First-principles data

At the r2SCAN level, AlPt2TiSr (I-4m2, #119) shows a volume of the unit cell (10 atoms) of 202.4 Å³.
According to optB88-vdW, TiGeSi2O8 (Immm, #71) has a volume of the conventional unit cell of 218.8 Å³ and a number of atoms in the cell of 24.
According to PBEsol, PbTiS3 (Pm-3m) has a unit-cell volume (Z = 1) of 104.1 Å³.
At the r2SCAN level, Ni4TaTi (P4/mmm, #123) shows a unit cell volume of 75.42 Å³ and a number of atoms in the cell of 6.
At the WC level, PdNi2Al3 (P4/mmm) shows a unit-cell volume of 75.93 Å³, a number of atoms in the cell of 6 and a volume per atom of 12.65 Å³.
At the r2SCAN level, Ta4PtSi (P4/mcc) shows a volume of the unit cell of 201.7 Å³ and a number of formula units Z of 2.
According to HSE06, Bi5KS8 (Cm, #8) has a cell volume V of 846.7 Å³, a number of atoms in the cell of 28 and a volume per atom of 30.24 Å³.
At the PBEsol level, CdSiAs2 (Ama2, #40) shows a unit cell volume (32 atoms) of 775.1 Å³.
At the r2SCAN level, Al12Y (Fm-3m, #225) shows a unit cell volume (Z = 4) of 1287 Å³ and a volume per atom of 24.75 Å³.
According to r2SCAN, Cs2TeO2F4 (I4/mmm, #139) (remark: doubtful: two programs disagree under PBEsol) has a unit-cell volume (18 atoms) of 388.3 Å³.
According to PBEsol, Y2Sc3N5 (I4/mmm, #139) has a volume of the conventional unit cell of 250.2 Å³, a number of formula units Z of 2 and a volume per atom of 12.51 Å³.
At the r2SCAN level, WZn3O6 (Pbca, #61) shows a cell volume V of 905.6 Å³ and a number of formula units Z of 8.
At the r2SCAN level, Chevrel phase Mo6InSe8 (R-3, #148) shows a cell volume V (hexagonal axes, Z = 3) of 977.0 Å³.
At the r2SCAN+rVV10 level, ZrS2 (P63mc, #186) shows a unit cell volume of 138.8 Å³, a number of formula units Z of 2 and a volume per atom of 23.13 Å³.
According to MACE-MPA-0 (machine-learned potential), Sc3Cu2AgSe6 (P-31m) has a volume of the unit cell of 246.2 Å³ and a number of atoms in the cell of 12.
According to r2SCAN, La3IrAu (Cmcm) has a cell volume of 607.8 Å³ and a number of atoms in the cell of 20.
At the PBEsol level, GePbCSn (Pmm2, #25) shows a unit cell volume (Z = 1) of 92.24 Å³.
At the r2SCAN level, NiPdSi (P3m1, #156) (remark: doubtful: it relaxed to a cell whose proportions differ from the given one's by over 8%) shows a unit cell volume of 79.04 Å³, a number of atoms in the cell of 6 and a volume per atom of 13.17 Å³.
According to MACE-MPA-0 (machine-learned potential), MgNa2C2O6 (R-3, #148) has a unit cell volume (hexagonal axes) of 363.2 Å³, a number of formula units Z of 3 and a volume per atom of 11.01 Å³.
At the r2SCAN level, Mg4CoCu3 (P4/mmm) shows a unit cell volume of 120.1 Å³ and a number of formula units Z of 1.
According to LDA, Ag2CO3 (P21/m) has a unit-cell volume (12 atoms) of 139.3 Å³.
According to PET-OMAD-S+D3(BJ) (machine-learned potential), MoSSe (P-3m1, #164) has a unit cell volume of 104.8 Å³ and a number of atoms in the cell of 6.
According to GFN1-xTB (tight binding), Ga2InAs2P (P3m1, #156) has a unit cell volume (Z = 2) of 288.7 Å³.
At the HSE06 level, In6GaAs7 (R3) shows a volume of the conventional unit cell (hexagonal axes, 42 atoms) of 1157 Å³ and a volume per atom of 27.56 Å³.
According to BLYP, Mo2VTi2 (R-3m, #166) has a unit-cell volume (hexagonal axes, 15 atoms) of 242.6 Å³ and a volume per atom of 16.17 Å³.
According to PET-OMAD-S (machine-learned potential), WS3 (Imma, #74) has a cell volume V of 301.4 Å³ and a number of formula units Z of 4.
At the PET-OMat-S (machine-learned potential) level, AgCuCoTi (P4mm, #99) shows a unit cell volume (Z = 1) of 56.74 Å³ and a volume per atom of 14.19 Å³.
At the r2SCAN+SOC level, Cd4Sr2Ba2Si3Ge (I4mm, #107) shows a unit-cell volume of 656.3 Å³ and a number of formula units Z of 2.
According to r2SCANh+SOC, Ba2CuAgCd2S5 (Cm) has a cell volume V (Z = 2) of 523.5 Å³.
According to optB86b-vdW, Sn2Hf2PI (P4mm, #99) has a volume of the conventional unit cell of 134.3 Å³, a number of formula units Z of 1 and a volume per atom of 22.38 Å³.
At the LDA level, AuLiC2 (P-6m2, #187) shows a unit cell volume of 59.97 Å³ and a number of formula units Z of 1.
At the r2SCAN+SOC level, HfK2F4Br2 (C2/m, #12) shows a volume of the unit cell (Z = 2) of 481.0 Å³.